{"formula": "W7Ti", "sg": "P4/mmm, tetragonal", "xc": "the RPA on formation and cohesion (on r²SCAN's orbitals)", "remark": "from hcp Ti", "formation energy by the RPA [eV per atom]": -0.04}